Calculated properties

orthorhombic GaAgTeS(011) (I212121, no. 24), Ag termination above Te, from the bulk band edges by r²SCAN+rVV10 => VBM depth below vacuum 5.33 eV
hexagonal WNiLa3O6S3 (P63/m, no. 176) by r2SCAN => magnitude of the O quadrupole coupling constant 2.29 MHz, highest-frequency O NQR line 0.611 MHz, Vzz(S) 10.5 ×10²¹ V/m², (Vxx − Vyy)/Vzz at the S site 0.96, magnitude of the S quadrupole coupling constant 17.7 MHz, highest-frequency S NQR line 10.1 MHz
CuAu-ordered copper aluminum disulfide by PBEsol => E_form -0.83 eV atom⁻¹
monoclinic aluminum niobate, uniaxial [010] strain of +1.5% by HSE06+BSE => binding energy of the first direct exciton 1.096 eV, E_opt (first bright exciton) 4.390 eV, BSE refractive index at 589 nm 2.088
tetragonal platinum palladium arsenide PtPd5As (P4/mmm, no. 123), -1.5% equibiaxial strain in (001) by PBEsol => theoretical electronic band gap 0.00 eV
tetragonal intermetallic CaIrAl5 (P4/mmm, no. 123) by r2SCAN => perceptual lightness L* 83, CIE a* -4, CIELAB b* 11, chroma in the CIE L*a*b* colour space 11
fcc Pd(111)/tetragonal GeO2(100) interface by r²SCAN+rVV10 (remark: this method failed a lab check: work of separation) => work of separation per unit area 0.80 J/m²
orthorhombic molybdenum aluminum boride MoAlB4 (Immm, no. 71) by r2SCAN => R at λ = 450 nm 37 %, R at λ = 550 nm 39 %, R at λ = 633 nm 38 %, R at λ = 650 nm 39 %